Simulation summary

According to DFT-r2SCAN, AuPtAgO$_{2}$ (No. 36) has a unit cell volume of 2166 Å³ and a number of formula units Z of 32.
At the DFT-r2SCAN level, Sn$_{2}$Al$_{3}$Fe$_{3}$ (No. 2) shows a unit cell volume (Z = 2) of 249.0 Å³.
At the PET-OMAD-S (machine-learned potential) level, Cd$_{2}$SSe (No. 160) shows a unit cell volume (hexagonal axes, 12 atoms) of 316.7 Å³.
According to DFT-r2SCAN, SnCr$_{2}$Ge (No. 164) has a unit cell volume of 999.8 Å³, a number of formula units Z of 12 and a volume per atom of 20.83 Å³.
According to SevenNet-0 (machine-learned potential), HfO6SnZr (P3m1, No. 156) has a unit cell volume (Z = 1) of 101.8 Å³.
At the MACE-MPA-0 (machine-learned potential) level, HfMgSi$_{2}$O$_{7}$ (No. 5) shows a unit cell volume of 259.8 Å³, a number of atoms in the cell of 22 and a volume per atom of 11.81 Å³.
At the DFT (LDA) level, Ge4SSe3 (P4/mmm) shows a unit cell volume of 164.6 Å³ and a number of formula units Z of 1.
According to DFT-PBEsol, Al$_{10}$NiCuTi$_{2}$ (No. 6) has a unit cell volume of 214.3 Å³ and a number of atoms in the cell of 14.